{"compound": "CuSn2SeS3", "space_group": "R-3m", "method": "HSE06", "computed band gap with SOC [eV]": 0.00}
{"compound": "YbAl2Si2", "space_group": "P-3m1", "method": "r2SCAN", "computed band gap with SOC [eV]": 0.00}
{"compound": "MgHf2In3", "space_group": "Cmmm", "method": "r2SCAN", "computed band gap with SOC [eV]": 0.00}
{"compound": "CePt2Zn", "space_group": "P63/mmc", "method": "r2SCAN", "computed band gap with SOC [eV]": 0.00}